Calculated properties

- β-Co, uniaxial strain ∥ [001]: -3%, transverse dimensions constant: PBEsol+DMFT electronic specific-heat coefficient γ 10.55 mJ/(mol K²) [experiment: unstrained Co (P63/mmc): Sommerfeld coefficient 4.73 mJ/(mol K²) (low-temperature specific heat)]
- tetragonal BNi [I4_1/amd], (110) face, slab thickness = 5.2 Å: PBEsol+DMFT electronic specific-heat coefficient γ 2.338 mJ/(mol K²)
- tetragonal CNb2Si2Sr [P4/mmm]: PBEsol+DMFT electronic specific-heat coefficient γ 7.254 mJ/(mol K²)
- orthorhombic CFeY2 [Immm], +0.5% equibiaxial strain in (001): PBEsol+DMFT electronic specific-heat coefficient γ 14.672 mJ/(mol K²)
- orthorhombic Fe6Hf2Ta3Zr [Cmmm]: PBEsol+DMFT electronic specific-heat coefficient γ 71.68 mJ/(mol K²)
- Ni3Te4 [R-3m], at 15 GPa: PBEsol+DMFT electronic specific-heat coefficient γ 12.474 mJ/(mol K²)
- infinite-layer LaNiO2, uniaxial strain ∥ [001]: +2.4%, transverse dimensions constant: PBEsol+DMFT electronic specific-heat coefficient γ 28.608 mJ/(mol K²)
- PtRh5Al6 [Cmmm]: PBEsol+DMFT electronic specific-heat coefficient γ 8.41 mJ/(mol K²)
- orthorhombic CrPZr [Pnma]: PBEsol+DMFT electronic specific-heat coefficient γ 27.285 mJ/(mol K²)
- orthorhombic O5Sr2Ti2 [Pmmm], same cell size and shape as Ba2Ti2O5: PBEsol+DMFT electronic specific-heat coefficient γ 22.284 mJ/(mol K²)
- orthorhombic RhTa [Cmcm]: PBEsol+DMFT electronic specific-heat coefficient γ 3.404 mJ/(mol K²)
- cubic AuFe4Zr [F-43m], -1% equibiaxial strain in (001): PBEsol+DMFT electronic specific-heat coefficient γ 184.50 mJ/(mol K²)